Computed values

Q: What does GAM give for chalcopyrite magnesium silicon nitride (+3% [110] uniaxial strain)?
A: The energy relative to the unstrained cell is 5.918 meV/atom and the uniaxial stress, positive in tension is 5.937 GPa.

Task: estimate the r²SCAN+rVV10 result for monoclinic UTe2Cl2 (space group C2/m, monoclinic).
Answer: largest spin moment within a sphere 2.13 μB

Q: What does DFT (r2SCAN) give for RbTcF8 (space group P4/nmm)?
A: The electron mass (along c) is 3.6 m_e.

Task: estimate the PBEsol+DMFT result for W substituting for Ni (site 1 of 2) in BaNi4O8 (space group R-3m) (25% W).
Answer: largest lasting moment of a d shell in the paramagnet 1.319 μB and largest instantaneous moment of a d shell 1.583 μB

Task: estimate the HSE06+SOC result for Si0.875Sn0.125/Ge on Ge(110).
Answer: electron barrier from the first layer into the second 0.307 eV, hole barrier from the first layer into the second -0.408 eV, calculated first layer's gap 0.817 eV and calculated second layer's gap 0.716 eV

Task: estimate the r²SCAN+D3(BJ) result for the neutral point defect V_{Al} (site 2 of 3) in tetragonal MoRu4Al3 (space group P4/mmm, tetragonal) (periodic cell with 32 atoms).
Answer: density of states within about 0.4 eV of the Fermi level 0.518 states/eV per atom

Task: estimate the r²SCAN+rVV10 result for orthorhombic C6H4Ag2N8 (space group Pna21, orthorhombic).
Answer: hole mass (along a) 4.1 m_e and hole mass (along b) 7.3 m_e

Q: What does hybrid DFT (HSE06) give for vacancy-assisted diffusion of substitutional yttrium on gallium sites in zinc blende gallium arsenide (triply negative) (remark: this method missed its lab check)?
A: The migration barrier (in all three dimensions) is 2.35 eV.

Task: estimate the DFT (r2SCAN) result for orthorhombic La2Cu3Zn2 (space group Cmcm, orthorhombic).
Answer: electrons per atom (filled shells, La 5d) 2.6, band centre from the Fermi level (filled shells, La 5d) -2.25 eV, electrons per atom (filled shells, La 4f) 0.2, band centre from the Fermi level (filled shells, La 4f) -1.65 eV, electrons per atom (filled shells, Cu 3d) 9.7 and band centre from the Fermi level (filled shells, Cu 3d) -3.29 eV

Task: estimate the r²SCAN+U result for orthorhombic NaCo2F5 (space group Cmcm, orthorhombic).
Answer: mean Bader basin volume (Na) 8.9 Å³, mean Bader basin volume (Co) 9.7 Å³ and mean Bader basin volume (F) 14.7 Å³

Task: estimate the HSE06+SOC result for orthorhombic AgInS2 (silver indium sulfide) (space group Pna21, orthorhombic).
Answer: undoped carriers of each sign (900 K) 1.8e+15 per cm³

Task: estimate the DFT (r2SCAN) result for monoclinic Au10ZnIn6 (space group C2/m, monoclinic).
Answer: resistivity times mean free path along worst axis 20.1 ×10⁻¹⁶ Ω m²

Q: What does r²SCAN+rVV10 give for monoclinic Ba6TeSe2S3 (space group C2/m, monoclinic)?
A: The hole mass (along b) is 0.37 m_e, the hole mass (along c) is 0.90 m_e and the hole mass (normal to the bc plane) is 11 m_e.

Task: estimate the r²SCAN+rVV10 with HSE06 band edges result for Pnma NaMgF3(010) on I-42d ZnSiAs2(100).
Answer: valence offset (film less substrate) -3.89 eV and conduction offset (film less substrate) 4.03 eV

Task: estimate the DFT (r2SCAN) result for Ge3P4 (space group P-43m).
Answer: energy above hull 45 meV/atom, cohesive energy 3.57 eV/atom and density 3.98 g/cm³

Task: estimate the DFT (r2SCAN) result for monoclinic Ho2CuB4O10 (space group P21/c, monoclinic).
Answer: vibrational free energy (50 K) 102 meV/atom, vibrational free energy (100 K) 101 meV/atom, vibrational free energy (200 K) 96 meV/atom, vibrational free energy (298 K) 85 meV/atom, vibrational free energy (600 K) 24 meV/atom and vibrational free energy (1000 K) -107 meV/atom